compound  space group  functional  result
Ni3ScMg2  P4/mmm, #123  hybrid DFT (HSE06)  lowest zone-center optical phonon frequency (negative if imaginary) 115.6 cm-1
PdGeF6  R-3, #148  DFT (r2SCAN)  electron eff. mass (ab plane) 15 m₀